Calculated properties

Cm ScAl3N4(010) [wurtzite (11-20)] on Fm-3m CaF2(111) | r2SCAN+rVV10 | work of separation 0.97 J/m² | shortest distance across 1.74 Å | interface dipole 0.71 eV
Ca (111) in contact with TaC (001) | r2SCAN+rVV10 | work of separation 1.78 J/m² | work of adhesion (at most twice the metal's surface energy) 1.12 J/m² | contact angle 0 degrees | spacing 2.44 Å
Ca4P2O (001)/HfSiO4 (110) interface | r2SCAN+rVV10 | work of separation 0.663 J/m² | shortest distance across 2.29 Å | interface dipole -0.960 eV
hexagonal MoS2 (0001)/MgF2 (101) interface | r2SCAN+rVV10 | work of separation 0.29 J/m² | shortest distance across 2.98 Å | interface dipole -0.06 eV